First-principles data

When Ga2S3 (space group R-3c, #167) (with the lattice vectors of In2S3) is calculated with EV93, the mean density of states in a window of roughly ±0.2 eV centred on EF is 0.187 states/eV per atom.
When PtTe2 (space group R-3m, #166) is calculated with r2SCAN+rVV10, the compression modulus is 40 GPa.